Simulation summary

HSE06 hybrid DFT run on Cu₂HgGeS₂Te₂ [C2] finished: cell volume = 386.5 Å³, number of formula units Z = 2